Simulation summary

Formula, Space group, Method, Calculated density [g/cm3], Energy relative to competing phases [meV/atom], Cohesive energy E_c [eV atom⁻¹]
HgIn₄P₄S, "R3m, rhombohedral", r2SCAN+rVV10, 5.31, 26, 3.20